* SnGe2Pb2 [Cm]: PBEsol unit cell volume 636.5 Å³, number of atoms in the cell 20
* CaMnIrGe2 [I-4m2]: PET-OMat-S (machine-learned potential) unit-cell volume (10 atoms) 180.4 Å³, volume per atom 18.04 Å³